Calculated properties

DFT-r2SCAN gives Cu5S2Se2 (No. 8) an energy above the convex hull of 85 meV per atom, a crystal binding energy relative to isolated atoms of 3.54 eV/atom, a Fermi-level density of states of 0.67 per eV per atom, a γ_bare of 14.13 mJ/(mol K²) and a D_calc of 5.90 g/cm3.

DFT-r2SCAN gives Al4CoLaSi2 (No. 123) an energy above the convex hull of 0.0 meV per atom, a crystal binding energy relative to isolated atoms of 4.53 eV/atom, a Fermi-level density of states of 0.22 per eV per atom, a γ_bare of 4.08 mJ/(mol K²) and a D_calc of 4.33 g/cm3.

DFT-r2SCAN gives Cd3Co2La4 (No. 10) an energy above the convex hull of 39 meV per atom, a crystal binding energy relative to isolated atoms of 3.38 eV/atom, a Fermi-level density of states of 0.74 per eV per atom, a γ_bare of 15.57 mJ/(mol K²) and a D_calc of 7.12 g/cm3.

r2SCAN+rVV10 gives GeLaSY (No. 160) an energy above the convex hull of 58 meV per atom, a crystal binding energy relative to isolated atoms of 5.63 eV/atom, a Fermi-level density of states of 0.21 per eV per atom, a γ_bare of 2.04 mJ/(mol K²) and a D_calc of 5.37 g/cm3.

DFT-r2SCAN predicts that PdCuAl2 (P4/mmm) has an energy above the convex hull of 19 meV per atom, a crystal binding energy relative to isolated atoms of 4.36 eV/atom, a Fermi-level density of states of 0.20 per eV per atom, a γ_bare of 1.84 mJ/(mol K²) and a D_calc of 6.84 g/cm3.

DFT-r2SCAN predicts that Hf6In2Mn (No. 189) has an energy above the convex hull of 26 meV per atom, a crystal binding energy relative to isolated atoms of 5.30 eV/atom, a Fermi-level density of states of 0.62 per eV per atom, a γ_bare of 13.23 mJ/(mol K²), a D_calc of 11.83 g/cm3 and a formation energy E_f calculated with spin–orbit coupling (SOC) of -0.170 eV/atom.

DFT-r2SCAN predicts that Fe2Zn3 (No. 139) has an energy above the convex hull of 16 meV per atom, a crystal binding energy relative to isolated atoms of 2.76 eV/atom, a Fermi-level density of states of 0.39 per eV per atom, a γ_bare of 4.65 mJ/(mol K²) and a D_calc of 7.96 g/cm3.

DFT-r2SCAN predicts that VW (No. 65) has an energy above the convex hull of 14 meV per atom, a crystal binding energy relative to isolated atoms of 6.39 eV/atom, a Fermi-level density of states of 0.94 per eV per atom, a γ_bare of 4.42 mJ/(mol K²), a D_calc of 13.36 g/cm3 and a formation energy E_f calculated with spin–orbit coupling (SOC) of -0.060 eV/atom.

DFT-r2SCAN predicts that GaMn6N2Ni (No. 225) has an energy above the convex hull of 23 meV per atom, a crystal binding energy relative to isolated atoms of 4.04 eV/atom, a Fermi-level density of states of 0.28 per eV per atom, a γ_bare of 6.7 mJ/(mol K²) and a D_calc of 6.67 g/cm3.

DFT-r2SCAN gives NbPd6Sb (P4/mmm) an energy above the convex hull of 50 meV per atom, a crystal binding energy relative to isolated atoms of 4.58 eV/atom, a Fermi-level density of states of 0.60 per eV per atom, a γ_bare of 11.44 mJ/(mol K²), a D_calc of 11.19 g/cm3 and a formation energy E_f calculated with spin–orbit coupling (SOC) of -0.383 eV/atom.

r2SCAN+rVV10 gives CrTa2Te6 (P-1) an energy above the convex hull of 32 meV per atom, a crystal binding energy relative to isolated atoms of 4.32 eV/atom, a Fermi-level density of states of 0.24 per eV per atom, a γ_bare of 5.22 mJ/(mol K²), a D_calc of 7.79 g/cm3 and a formation energy E_f calculated with spin–orbit coupling (SOC) of -0.383 eV/atom.

DFT-r2SCAN predicts that BiPd6Zn (No. 123) has an energy above the convex hull of 19 meV per atom, a crystal binding energy relative to isolated atoms of 3.84 eV/atom, a Fermi-level density of states of 0.73 per eV per atom, a γ_bare of 13.84 mJ/(mol K²), a D_calc of 11.95 g/cm3 and a formation energy E_f calculated with spin–orbit coupling (SOC) of -0.265 eV/atom.

DFT-r2SCAN gives Au3Ga4La2Sn (No. 115) an energy above the convex hull of 15 meV per atom, a crystal binding energy relative to isolated atoms of 3.99 eV/atom, a Fermi-level density of states of 0.34 per eV per atom, a γ_bare of 8.1 mJ/(mol K²), a D_calc of 9.81 g/cm3 and a formation energy E_f calculated with spin–orbit coupling (SOC) of -0.737 eV/atom.

DFT-r2SCAN predicts that Cu5Mg6Ni (No. 71) has an energy above the convex hull of 58 meV per atom, a crystal binding energy relative to isolated atoms of 2.93 eV/atom, a Fermi-level density of states of 0.33 per eV per atom, a γ_bare of 9.2 mJ/(mol K²) and a D_calc of 4.84 g/cm3.

DFT-r2SCAN predicts that MgPd2Zr (No. 225) has an energy above the convex hull of 0.0 meV per atom, a crystal binding energy relative to isolated atoms of 4.60 eV/atom, a Fermi-level density of states of 0.59 per eV per atom, a γ_bare of 5.56 mJ/(mol K²) and a D_calc of 7.88 g/cm3.

DFT-r2SCAN predicts that MgNi2Sc (No. 123) has an energy above the convex hull of 74 meV per atom, a crystal binding energy relative to isolated atoms of 4.05 eV/atom, a Fermi-level density of states of 0.57 per eV per atom, a γ_bare of 5.40 mJ/(mol K²) and a D_calc of 5.26 g/cm3.